crystal & case & method & κ$_C$/(κ$_P$ + κ$_C$) at 600 K (phonon BTE, ML potential) [%] & 4-phonon scattering normalised by total scattering for heat-transporting modes at 600 K (phonon Boltzmann equation, MLFF) [%] & phonon MFP at 50% of cumulative κ$_L$ at 600 K from the Boltzmann transport equation with an MLIP [nm] \\
\hline
β-yttrium disilicate & temperature: 600 & Boltzmann equation in PET-MAD, on a structure that the potential relaxed and DFT didn't & 11 & 17 & 14.4 \\